Computed values

compound	space group	theory	result
rhombohedral Cs2TlGa3F12	R-3m	r²SCAN	ab-plane hole mass 7.8 m_0; c-axis hole effective mass 49 m_0
orthorhombic Sr2ZnHfS5	Cmc21	r²SCAN	c-axis hole effective mass 0.78 m_0; hole eff. mass (a direction) 1.0 m_0; b-axis hole mass mh,b 1.7 m_0
orthorhombic ZnPbP14	Pnma	r²SCAN	c-axis hole effective mass 0.70 m_0; hole eff. mass (a direction) 1.6 m_0; b-axis hole mass mh,b 1.7 m_0
orthorhombic MgTiN2	Pnma	r²SCAN	b-axis hole mass mh,b 0.22 m_0; c-axis hole effective mass 0.68 m_0; hole eff. mass (a direction) 0.84 m_0
monoclinic NiSn(PO4)2	P21/m	r2SCAN+U	effective mass of holes in a direction inclined at 6° to [101] 16 m_0; b-axis hole mass mh,b 20 m_0
monoclinic ordered CuInTe1.5S0.5	C2	r2SCAN+rVV10	hole mass 20° off the a-axis 0.47 m_0; b-axis hole mass mh,b 0.66 m_0; hole effective mass mh* at 20° from the (001) normal 1.0 m_0
Ca2CmSbO6	Pc	r²SCAN	valence-band hole effective mass at an angle of 16° to c 11 m_0; hole effective mass at 16° from the normal to the bc plane 11 m_0; b-axis hole mass mh,b 12 m_0
rhombohedral CaMn2ZrO6	R3	r2SCAN+U	ab-plane hole mass 0.86 m_0; c-axis hole effective mass 0.97 m_0
orthorhombic calcium hydrogen difluoride	Fddd	r²SCAN	b-axis hole mass mh,b 4.2 m_0; hole eff. mass (a direction) 7.0 m_0; c-axis hole effective mass 12 m_0
monoclinic AgHgCl4	P21/c	r2SCAN+rVV10	b-axis hole mass mh,b 0.77 m_0; c-axis hole effective mass 44 m_0
GaAlAsP	R3m	r²SCAN	ab-plane hole mass 0.37 m_0; c-axis hole effective mass 0.91 m_0
triclinic Sr2AcReO6	P-1	r²SCAN	effective mass of holes in a direction inclined at 6° to [1−1−1] 3.1 m_0; effective mass of holes in a direction inclined at 6° to [1−11] 5.9 m_0; effective mass of holes in a direction inclined at 11° to [11−1] 7.9 m_0
SrCaSn2S4	P2/m	r2SCAN+rVV10	hole effective mass mh* at 6° from the (001) normal 0.32 m_0; hole mass 6° off the a-axis 0.40 m_0; b-axis hole mass mh,b 0.42 m_0
monoclinic MnGe13Si17P	Pm	r²SCAN	b-axis hole mass mh,b 0.22 m_0; hole mass 11° off the a-axis 0.39 m_0; hole effective mass mh* at 11° from the (001) normal 1.7 m_0
monoclinic CdScF5	C2/c	r²SCAN	effective mass of holes normal to the (100) plane 0.69 m_0; c-axis hole effective mass 7.0 m_0; b-axis hole mass mh,b 7.2 m_0
orthorhombic cobalt(II) arsenate hydroxide	Pnnm	r2SCAN+U	c-axis hole effective mass 1.4 m_0; b-axis hole mass mh,b 3.1 m_0
orthorhombic Zn3Sn2O7	Cmc21	r²SCAN	hole eff. mass (a direction) 1.2 m_0; c-axis hole effective mass 5.5 m_0; b-axis hole mass mh,b 7.3 m_0
MgFeRhO4	P4122	r2SCAN+U	ab-plane hole mass 3.1 m_0; c-axis hole effective mass 5.0 m_0
tetragonal Cs2CaTa2O7	I4/mmm	r²SCAN	ab-plane hole mass 2.1 m_0
trigonal MgBe2As2	P-3m1	r²SCAN	ab-plane hole mass 0.47 m_0; c-axis hole effective mass 1.2 m_0
monoclinic Cs3Ce2AgS6	C2/m	r2SCAN+rVV10	effective mass of holes in the [10−1] direction 0.98 m_0; b-axis hole mass mh,b 14 m_0; effective mass of holes in a direction inclined at 8° to [101] 17 m_0
trigonal RbAgSO4	P31c	r²SCAN	ab-plane hole mass 2.7 m_0
monoclinic Ca2Sn3O8	C2/m	r²SCAN	b-axis hole mass mh,b 3.4 m_0; hole mass 23° off the a-axis 8.4 m_0; hole effective mass mh* at 23° from the (001) normal 22 m_0
K2AgCr2O8·2H2O	P-1	r²SCAN	effective mass of holes in a direction inclined at 3° to [1−1−1] 29 m_0
orthorhombic Cd(NH3)2B6O10N2H6	Fdd2	r2SCAN+rVV10	hole eff. mass (a direction) 3.6 m_0; b-axis hole mass mh,b 4.2 m_0; c-axis hole effective mass 4.8 m_0
monoclinic Cu(O2)(SeO3)	P21/c	r²SCAN	hole effective mass at 6° from the normal to the bc plane 3.6 m_0; valence-band hole effective mass at an angle of 6° to c 8.1 m_0; b-axis hole mass mh,b 9.8 m_0
monoclinic Ac(CN2)Cl	P21/m	r²SCAN	hole eff. mass (a direction) 0.62 m_0; b-axis hole mass mh,b 2.3 m_0; effective mass of holes along c* 32 m_0
triclinic C14H21NO3Si	P-1	r2SCAN+rVV10	hole mass 12° off the a-axis 6.6 m_0; hole mass 11° off the (010) normal 13 m_0; valence-band hole effective mass at an angle of 2° to c 28 m_0
trigonal ordered Cs1.5K0.5HgF4	P-3m1	r²SCAN	ab-plane hole mass 6.8 m_0; c-axis hole effective mass 11 m_0
tetragonal RbInCl2F2	P4/mmm	r2SCAN+rVV10	ab-plane hole mass 2.6 m_0; c-axis hole effective mass 0.71 m_0
monoclinic Tl3Ba2UTe6	C2/m	r2SCAN+rVV10	hole effective mass at 19° from the normal to the bc plane 0.95 m_0; valence-band hole effective mass at an angle of 19° to c 1.2 m_0; b-axis hole mass mh,b 1.3 m_0
monoclinic K2ZnP4O12	Cc	r²SCAN	hole mass 18° off the a-axis 4.1 m_0; b-axis hole mass mh,b 5.7 m_0; hole effective mass mh* at 18° from the (001) normal 12 m_0